ordered Cd0.5Hg0.5S (P3m1), P = 2 GPa
functional: DFT (PBEsol)
wavenumber of the lowest-lying optical phonon at the Brillouin zone centre (negative if imaginary): 26.47 1/cm

alpha′-Ag3In (Pm-3m)
functional: PET-OMAD-S (machine-learned potential)
bulk modulus B: 94 GPa

NbRuRhAl (P4mm)
functional: DFT (PBEsol)
elastic constant C13: 193.0 GPa
elastic constant C33: 305.5 GPa
elastic constant C44: 110.7 GPa
intraband plasma frequency ωp (isotropic average): 4.868 eV
ab-plane unscreened plasma frequency: 5.021 eV
bare c-axis plasma frequency ωp,c: 4.545 eV

BeH2 (P3121)
functional: PET-OMAD-S (machine-learned potential)
remark: without LO-TO splitting
highest phonon wavenumber at q = 0 (without LO–TO splitting): 2023 1/cm

TaPdB (Cmcm)
functional: r2SCAN meta-GGA
calculated band gap: 0.00 eV

NaLiO (P213)
functional: HSE06 hybrid DFT
calculated band gap: 4.15 eV

Sn3Sb5 (P-3m1)
functional: r²SCAN, from the Fermi surface
mean intraband plasma frequency: 3.57 eV

alpha-BaZr(PO4)2 (C2/m)
functional: GW (G₀W₀@r²SCAN)
calculated band gap: 7.54 eV

NaPb2SbS4 (Fmm2)
functional: r²SCAN with spin-orbit coupling
proportion of conduction band edge spin polarization along one axis, r2SCAN meta-GGA: 96 %
r2SCAN spin splitting at the conduction band minimum: 88 meV
fraction of the valence-band-edge spin texture along a single axis (r2SCAN): 66 %
r²SCAN spin-splitting energy ΔE at the VBM: 60 meV
Rashba parameter at the conduction band minimum (r2SCAN): 1.51 eV Å

CsRbTl2F4 (I4/mmm)
functional: r2SCAN meta-GGA
ΔEf: -2.25 eV per atom

B2AlN3 (P3m1)
functional: DFT (PBE)
cell volume per atom: 7.5 Å3/atom

SO3 (P31)
functional: r²SCAN+rVV10
modulus of elasticity in shear: 10 GPa
modulus of elasticity: 26 GPa

LiTaPt2 (C2/m)
functional: r2SCAN meta-GGA
theoretical density: 15.89 g cm⁻³
E_coh per atom: 5.79 eV per atom
DOS at the Fermi level: 0.53 per eV per atom

Hg2UO4 (C2/m)
functional: r²SCAN+rVV10
ΔEf: -2.00 eV per atom

NaMgSb (P4/nmm)
functional: HSE06 hybrid DFT
calculated direct gap Eg^dir: 1.72 eV

CuI (P4/nmm)
functional: r²SCAN with spin-orbit coupling
r²SCAN spin-splitting energy ΔE at the VBM: 0.000 meV
Rashba spin-orbit coupling strength at the top of the valence band in r2SCAN: 0.00 eV Å
r2SCAN spin splitting at the conduction band minimum: 0.000 meV
Rashba parameter at the conduction band minimum (r2SCAN): 0.00 eV Å
valence-band-edge valley splitting calculated with r²SCAN: 0.000 meV

Ni2TeO6 (P312)
functional: r²SCAN+U
remark: the magnetic order is undecided
largest local moment: 1.72 Bohr magnetons
volume magnetization μ0M: 0.25 T
magnetic energy difference ΔE = E_other − EFM (lowest-energy other order): 0.0 meV per magnetic atom

Mo6Co7 μ phase
functional: DFT (PBE)
calculated band gap: 0.00 eV

NaCl-type BaTe, (001) biaxial strain, ε = -1%
functional: WC
remark: doubtful
electron effective mass m*: 0.33 m₀

YHfSe2F3 (Imm2)
functional: r2SCAN meta-GGA
theoretical density: 4.23 g cm⁻³
energy above the convex hull of competing phases: 207 meV per atom
E_coh per atom: 5.62 eV per atom

Ba3HfTi2O9 (Pmm2), Cl substituting for O (site 5 of 6), 1 in 18
functional: MACE-MPA-0 (machine-learned potential)
substitution energy: 3.27 eV

HoAu2 (Imma)
functional: DFT (PBE)
remark: 4f levels left out
calculated band gap: 0.00 eV

zinc-blende CdS, (001) biaxial strain, ε = -1.2%
functional: PBEsol+D3
calculated direct gap Eg,dir: 1.242 eV
observed: unstrained CdS (sphalerite, F-43m): band gap = 2.42 eV (298 K)

LaBiO3 (Pnma)
functional: r2SCAN meta-GGA
cell volume per atom: 16.0 Å3/atom

K2Zr2Sn2O7 (P-3)
functional: r2SCAN meta-GGA
ΔEf: -2.47 eV per atom

ZnCN2 (I-42d)
functional: r²SCAN+rVV10
calculated direct gap Eg^dir: 4.20 eV

Sr4Co4O11 (R-3m)
functional: r²SCAN+U
largest local moment: 2.89 Bohr magnetons
volume magnetization μ0M: 0.28 T
magnetic energy difference ΔE = E_other − EFM (lowest-energy other order): -67 meV per magnetic atom

YScGaN3 (P3m1)
functional: DFT (PBEsol)
Debye temperature from elastic constants: 544.0 K

CaMgPb (Pnma)
functional: r2SCAN meta-GGA
theoretical density: 5.42 g cm⁻³
energy above the convex hull of competing phases: -87 meV per atom
E_coh per atom: 2.78 eV per atom
DOS at the Fermi level: 0.04 per eV per atom

Ga2HfTe4 (P-3m1)
functional: r2SCAN meta-GGA
cell volume per atom: 32.1 Å3/atom

Rh2ZnB2 (I4/mmm)
functional: r2SCAN meta-GGA
cell volume per atom: 10.9 Å3/atom

Mg2SiGeO6 (R3)
functional: BLYP+D3(BJ)
orientationally averaged effective hole mass (harmonic average): 2.241 m₀